First-principles data

At the DFT-r2SCAN level, rhombohedral Sc3Ta2Pb2B8 (R-3m) shows a unit cell volume (hexagonal axes, Z = 3) of 566.1 Å³ and a volume per atom of 12.58 Å³.

According to DFT-PBE, Ni4GeAs8 (I41/a) has a volume of the conventional unit cell (52 atoms) of 907.9 Å³.

According to DFT-PBEsol, B4As3N (P-43m) has a volume of the conventional unit cell of 91.34 Å³ and a number of formula units Z of 1.

According to DFT-r2SCAN, tetragonal sodium lanthanum oxide (I4_1/amd) has a unit-cell volume (16 atoms) of 263.0 Å³.